[PBEsol] FeBiO4 in I41/a, under 1.5 GPa pressure: theoretical energy band gap = 0.00 eV
[SevenNet-0 (machine-learned potential)] Ti3Co3GeSi2 in P-6, +3% uniaxial strain along [0001], other dimensions held: E_strained − E_unstrained = 8.420 meV/atom, uniaxial stress (tension positive) = 6.744 GPa